First-principles data

monoclinic TiNb2MoO10 (P2/m, no. 10) by rev-vdW-DF2 → total spin moment per formula unit 0.00 μB
hexagonal FeSi2 (P6/mmm, no. 191) by HISS (remark: another spin order may be lower) → total magnetic moment 3.17 μB/formula unit
Ba2GdNbO6 (I4/m) by HSE06+D3 → total spin moment 7.0 μB per formula unit
orthorhombic Ru2CoNi (Pmm2, no. 25) by WC (remark: another spin order may be lower) → total magnetic moment 1.62 μB per formula unit
Co7Ni8Ga (Pmm2) by DFT (r2SCAN) → net magnetisation 17.8 μB per formula unit
CsBa2Co2F9 (R3m) by DFT (r2SCAN) → total spin moment 0.00 μB per formula unit
monoclinic CdP4 (P21/c, no. 14) by DFT (r2SCAN) → net magnetisation 0.00 μB per formula unit
MgZnPN3 (Cc) by DFT (r2SCAN) → net magnetic moment 0.00 μB/formula unit
triclinic RbMnI3 (P-1, no. 2) by r2SCAN+U+rVV10 → total magnetic moment per formula unit 0.00 μB
cubic Ti5Mn24 (I-43m, no. 217) by DFT (r2SCAN) → total spin moment 0.00 μB/formula unit
monoclinic Mg4HfO6 (C2, no. 5) by DFT (r2SCAN) → magnetic moment 0.00 μB/formula unit
hexagonal Zr5GeSb3 (P63/mcm, no. 193) by DFT (r2SCAN) → total spin moment per formula unit 0.00 μB
Mn4Rh4C (I4/mmm) by DFT (r2SCAN) → total magnetic moment 0.98 μB/formula unit
Mn2Pd3Ni5 (P4/mmm) by DFT (PBEsol) (remark: another spin order may be lower) → net magnetic moment 10.26 μB per formula unit
cubic GdPt2 (Fd-3m, no. 227) by HSEsol (remark: in its own antiferromagnetic order) → total magnetic moment 0.00 μB/formula unit
orthorhombic Rb4MgFe3F12 (C222, no. 21) by DFT (r2SCAN) (remark: another spin order may be lower) → magnetic moment 12.0 μB per formula unit
Cd8Zn23AuTe32 (P-42m) by r2SCAN+rVV10 → magnetic moment 0.00 μB/formula unit
hexagonal ZrCr2AlC2 (P63/mmc, no. 194) by AM05 (remark: another spin order may be lower) → net moment per formula unit 2.86 μB
cubic CaPd6AgN (F-43m, no. 216) by DFT (r2SCAN) → total spin moment per formula unit 0.00 μB
NiFeBr6 (C2/m) by r2SCAN+U+rVV10 → total spin moment per formula unit 0.00 μB
orthorhombic Nd3Cu4Sn4 (Immm, no. 71) by DFT (r2SCAN) (remark: 4f moments left out) → M_tot per f.u. 0.00 μB
orthorhombic Cs2Li2BeAl2As4 (Ibam, no. 72) by r2SCAN+rVV10 → M_tot per f.u. 0.00 μB
CsCd2Se3 (P21) by r2SCAN+rVV10 → M_tot per f.u. 0.00 μB
rhombohedral DyMg2Cr3S8 (R-3m, no. 166) by r2SCAN+rVV10 (remark: 4f moments left out) → net moment per formula unit 0.00 μB